Simulation summary

| Compound | Symmetry | Method | Result |
|---|---|---|---|
| YbCu4Al8 | I4/mmm | r2SCAN | mean Bader charge (Yb) 1.26 e; mean Bader charge (Cu) -1.51 e; mean Bader charge (Al) 0.60 e |
| MoPd6Pt | Amm2 | r2SCAN | mean Bader charge (Mo) 1.10 e; mean Bader charge (Pd) -0.11 e; mean Bader charge (Pt) -0.44 e |
| C30H18O6 | P-1 | r²SCAN+rVV10 | mean Bader charge (C) 0.17 e; mean Bader charge (H) 0.10 e; mean Bader charge (O) -1.15 e |
| V4SnGeN2 | P-6m2 | r2SCAN | mean Bader charge (V) 1.25 e; mean Bader charge (Sn) -0.66 e; mean Bader charge (Ge) -0.82 e; mean Bader charge (N) -1.77 e |
| CCo2CrGa | P4/mmm | r2SCAN | mean Bader charge (Cr) 0.91 e; mean Bader charge (Co) 0.19 e; mean Bader charge (Ga) 0.08 e; mean Bader charge (C) -1.38 e |
| AlNbRh | P63/mmc | r2SCAN | mean Bader charge (Nb) 0.76 e; mean Bader charge (Rh) -2.18 e; mean Bader charge (Al) 1.41 e |
| RbAuBr6 | P-1 | r²SCAN+rVV10 | mean Bader charge (Rb) 0.86 e; mean Bader charge (Au) 0.53 e; mean Bader charge (Br) -0.23 e |
| IrMn5 | C2/m | r2SCAN | mean Bader charge (Mn) 0.32 e; mean Bader charge (Ir) -1.62 e |
| AgPd4Zn5 | P4/mmm | r2SCAN | mean Bader charge (Pd) -0.48 e; mean Bader charge (Ag) -0.25 e; mean Bader charge (Zn) 0.43 e |
| Sr3In2Sn | Cmmm | r2SCAN | mean Bader charge (Sr) 1.29 e; mean Bader charge (In) -1.11 e; mean Bader charge (Sn) -1.66 e |
| Ra2CaPoO6 | Fm-3m | r2SCAN | mean Bader charge (Ra) 1.63 e; mean Bader charge (Ca) 1.59 e; mean Bader charge (Po) 2.98 e; mean Bader charge (O) -1.30 e |
| Na3Sr2PaSe6 | C2/m | r²SCAN+rVV10 | mean Bader charge (Na) 0.86 e; mean Bader charge (Sr) 1.49 e; mean Bader charge (Pa) 2.20 e; mean Bader charge (Se) -1.29 e |
| CuIn5IrLa | Imm2 | r2SCAN | mean Bader charge (La) 1.57 e; mean Bader charge (Ir) -1.51 e; mean Bader charge (Cu) -0.58 e; mean Bader charge (In) 0.10 e |
| AlBi2Rb3 | Ibam | r²SCAN+rVV10 | mean Bader charge (Rb) 0.71 e; mean Bader charge (Al) 1.24 e; mean Bader charge (Bi) -1.69 e |
| CuGaLaMg | F-43m | r2SCAN | mean Bader charge (La) 1.21 e; mean Bader charge (Mg) 1.46 e; mean Bader charge (Cu) -1.16 e; mean Bader charge (Ga) -1.51 e |
| Ag3UI2Br6 | C2/m | r²SCAN+U | mean Bader charge (Ag) 0.46 e; mean Bader charge (U) 2.28 e; mean Bader charge (I) -0.33 e; mean Bader charge (Br) -0.50 e |
| AgLaMgPd | R3m | r2SCAN | mean Bader charge (La) 1.47 e; mean Bader charge (Mg) 1.43 e; mean Bader charge (Pd) -1.71 e; mean Bader charge (Ag) -1.20 e |
| AlSb3Ti5 | P63/mcm | r2SCAN | mean Bader charge (Ti) 1.01 e; mean Bader charge (Al) -0.60 e; mean Bader charge (Sb) -1.48 e |
| Sr2MgNi3As4 | P-4m2 | r2SCAN | mean Bader charge (Sr) 1.39 e; mean Bader charge (Mg) 1.60 e; mean Bader charge (Ni) -0.14 e; mean Bader charge (As) -0.99 e |
| AlGe3Sr4 | Pmm2 | r2SCAN | mean Bader charge (Sr) 1.31 e; mean Bader charge (Al) -0.40 e; mean Bader charge (Ge) -1.61 e |
| BaCu3Se3 | Pm-3n | r2SCAN | mean Bader charge (Ba) 1.54 e; mean Bader charge (Cu) 0.32 e; mean Bader charge (Se) -0.83 e |
| AsNiSr | P63/mmc | r2SCAN | mean Bader charge (Sr) 1.39 e; mean Bader charge (Ni) -0.30 e; mean Bader charge (As) -1.09 e |
| AgGe2Na5S7 | C2/c | r2SCAN | mean Bader charge (Na) 0.87 e; mean Bader charge (Ag) 0.38 e; mean Bader charge (Ge) 1.42 e; mean Bader charge (S) -1.08 e |
| F6MgO2V2 | C2 | r²SCAN+U | mean Bader charge (Mg) 1.80 e; mean Bader charge (V) 2.30 e; mean Bader charge (O) -0.90 e; mean Bader charge (F) -0.77 e |
| MgMn3Te4 | P-4m2 | r²SCAN+rVV10 | mean Bader charge (Mg) 1.60 e; mean Bader charge (Mn) 0.97 e; mean Bader charge (Te) -1.13 e |
| PdPt2Ti2 | P4/mbm | r2SCAN | mean Bader charge (Ti) 1.60 e; mean Bader charge (Pd) -0.40 e; mean Bader charge (Pt) -1.40 e |
| Hf2N3Zr2 | C2/m | r2SCAN | mean Bader charge (Hf) 1.31 e; mean Bader charge (Zr) 1.68 e; mean Bader charge (N) -2.00 e |
| KTlZnI4 | P21/m | r²SCAN+rVV10 | mean Bader charge (K) 0.84 e; mean Bader charge (Tl) 0.65 e; mean Bader charge (Zn) 0.79 e; mean Bader charge (I) -0.57 e |
| Sc3Au4 | I4/mmm | r2SCAN | mean Bader charge (Sc) 1.51 e; mean Bader charge (Au) -1.13 e |
| Ca3GaSb3 | Cmce | r²SCAN+rVV10 | mean Bader charge (Ca) 1.43 e; mean Bader charge (Ga) 0.07 e; mean Bader charge (Sb) -1.45 e |
| AlMg4Pt5 | P4/mmm | r2SCAN | mean Bader charge (Mg) 1.62 e; mean Bader charge (Pt) -1.74 e; mean Bader charge (Al) 2.23 e |
| Co3MnSi4U2 | P-4m2 | r2SCAN | mean Bader charge (U) 1.56 e; mean Bader charge (Mn) 0.24 e; mean Bader charge (Co) -0.81 e; mean Bader charge (Si) -0.23 e |